AgPb2TeO6 in R3 | r2SCAN | Drude plasma frequency: 0.56 eV | vF,rms: 1.36 ×10⁵ m/s | ρ0λ product: 258 ×10⁻¹⁶ Ω m² | minimum plasma frequency: 0.23 eV | maximum plasma energy ħω_p: 0.67 eV | electrical resistivity times electron mean free path (ρ·λ) for transport along the best axis: 193 ×10⁻¹⁶ Ω m²
Y4Ni3Ga16 in P4/mmm | r2SCAN | Drude plasma frequency: 3.60 eV | vF,rms: 5.46 ×10⁵ m/s | ρ0λ product: 23.0 ×10⁻¹⁶ Ω m² | minimum plasma frequency: 2.28 eV | maximum plasma energy ħω_p: 4.10 eV | electrical resistivity times electron mean free path (ρ·λ) for transport along the best axis: 18.1 ×10⁻¹⁶ Ω m²
SrInIrO6 in P-31c | r2SCAN | Drude plasma frequency: 1.24 eV | vF,rms: 1.32 ×10⁵ m/s | ρ0λ product: 46.3 ×10⁻¹⁶ Ω m² | minimum plasma frequency: 0.82 eV | maximum plasma energy ħω_p: 1.40 eV | electrical resistivity times electron mean free path (ρ·λ) for transport along the best axis: 37.9 ×10⁻¹⁶ Ω m²
NiAs-type CuSn | r2SCAN | Drude plasma frequency: 8.18 eV | vF,rms: 12.4 ×10⁵ m/s | ρ0λ product: 9.40 ×10⁻¹⁶ Ω m² | minimum plasma frequency: 7.28 eV | maximum plasma energy ħω_p: 8.59 eV | electrical resistivity times electron mean free path (ρ·λ) for transport along the best axis: 8.66 ×10⁻¹⁶ Ω m²
Sr2MgAg3 in Fmmm | r2SCAN | Drude plasma frequency: 4.85 eV | vF,rms: 6.94 ×10⁵ m/s | ρ0λ product: 15.5 ×10⁻¹⁶ Ω m² | minimum plasma frequency: 4.20 eV | maximum plasma energy ħω_p: 5.23 eV | electrical resistivity times electron mean free path (ρ·λ) for transport along the best axis: 13.7 ×10⁻¹⁶ Ω m²
TiPd12Bi3 in P4/mmm | r2SCAN | Drude plasma frequency: 3.09 eV | vF,rms: 2.79 ×10⁵ m/s | ρ0λ product: 16.7 ×10⁻¹⁶ Ω m² | minimum plasma frequency: 2.50 eV | maximum plasma energy ħω_p: 3.35 eV | electrical resistivity times electron mean free path (ρ·λ) for transport along the best axis: 14.6 ×10⁻¹⁶ Ω m²
TaNbW in C2/m | r2SCAN | Drude plasma frequency: 6.81 eV | vF,rms: 5.69 ×10⁵ m/s | ρ0λ product: 6.55 ×10⁻¹⁶ Ω m² | minimum plasma frequency: 5.30 eV | maximum plasma energy ħω_p: 7.47 eV | electrical resistivity times electron mean free path (ρ·λ) for transport along the best axis: 5.37 ×10⁻¹⁶ Ω m²
Sr2Au4Al3Ge in P-4m2 | r2SCAN | Drude plasma frequency: 4.70 eV | vF,rms: 7.11 ×10⁵ m/s | ρ0λ product: 16.4 ×10⁻¹⁶ Ω m² | minimum plasma frequency: 1.83 eV | maximum plasma energy ħω_p: 5.61 eV | electrical resistivity times electron mean free path (ρ·λ) for transport along the best axis: 11.6 ×10⁻¹⁶ Ω m²
BaNiZn in Pnma | r2SCAN | Drude plasma frequency: 2.39 eV | vF,rms: 4.00 ×10⁵ m/s | ρ0λ product: 36.9 ×10⁻¹⁶ Ω m² | minimum plasma frequency: 1.82 eV | maximum plasma energy ħω_p: 3.02 eV | electrical resistivity times electron mean free path (ρ·λ) for transport along the best axis: 26.6 ×10⁻¹⁶ Ω m²
Sc3CuN in Cmcm | r2SCAN | Drude plasma frequency: 2.25 eV | vF,rms: 2.60 ×10⁵ m/s | ρ0λ product: 28.9 ×10⁻¹⁶ Ω m² | minimum plasma frequency: 1.03 eV | maximum plasma energy ħω_p: 2.74 eV | electrical resistivity times electron mean free path (ρ·λ) for transport along the best axis: 20.0 ×10⁻¹⁶ Ω m²
Sc8SiAs3Te4 in R-3m | r2SCAN | Drude plasma frequency: 3.48 eV | vF,rms: 5.14 ×10⁵ m/s | ρ0λ product: 21.5 ×10⁻¹⁶ Ω m² | minimum plasma frequency: 2.56 eV | maximum plasma energy ħω_p: 3.86 eV | electrical resistivity times electron mean free path (ρ·λ) for transport along the best axis: 17.6 ×10⁻¹⁶ Ω m²
Ti2Ni3Al in P4/mmm | r2SCAN | Drude plasma frequency: 4.72 eV | vF,rms: 3.55 ×10⁵ m/s | ρ0λ product: 8.31 ×10⁻¹⁶ Ω m² | minimum plasma frequency: 3.23 eV | maximum plasma energy ħω_p: 5.31 eV | electrical resistivity times electron mean free path (ρ·λ) for transport along the best axis: 6.58 ×10⁻¹⁶ Ω m²